Calculated properties

With DFT-r2SCAN, we obtain for Cr2B3 in #63 a net magnetic moment per formula unit of 0.00 μB. Calculations on GaVO2Se2 in P-6m2 with DFT (LDA) yield a net magnetic moment per formula unit of 0.42 μB.